DFT results

Sr6Au2P (No. 58) / r²SCAN / energy above hull 60 meV/atom / cohesive energy 3.02 eV/atom / states at Fermi level 0.60 per eV per atom / unenhanced Sommerfeld coefficient 12.78 mJ/(mol K²) / density 4.24 g/cm³ / formation energy with spin-orbit coupling -0.690 eV/atom
Zr3Ag2Ga4 (No. 12) / r²SCAN / energy above hull 104 meV/atom / cohesive energy 4.23 eV/atom / states at Fermi level 0.43 per eV per atom / unenhanced Sommerfeld coefficient 9.00 mJ/(mol K²) / density 7.85 g/cm³